TaZn₂ [#194] was studied in r2SCAN, where its plasma frequency ω_p equals 2.70 eV, its square root of the mean-square Fermi velocity equals 3.55 ×10⁵ m/s, its bulk resistivity × electron mean free path equals 27.2 ×10⁻¹⁶ Ω m², its minimum plasma frequency equals 2.51 eV, its ω_p,max equals 3.06 eV and its ρ_0λ along the best axis equals 21.4 ×10⁻¹⁶ Ω m².
6H-perovskite Ba₃LaIr₂O₉ was studied in r2SCAN, where its plasma frequency ω_p equals 0.64 eV, its square root of the mean-square Fermi velocity equals 0.97 ×10⁵ m/s, its bulk resistivity × electron mean free path equals 128 ×10⁻¹⁶ Ω m², its minimum plasma frequency equals 0.55 eV, its ω_p,max equals 0.68 eV and its ρ_0λ along the best axis equals 112 ×10⁻¹⁶ Ω m².
Within HSE06+D3, Bi2Te2Se [R-3m] is found to have an atomic volume of 30.5 A^3/atom.
Within HSEsol, HfZr₂Ni₄Ge₂Si₂ [#71] is found to have an atomic volume of 14.0 A^3/atom.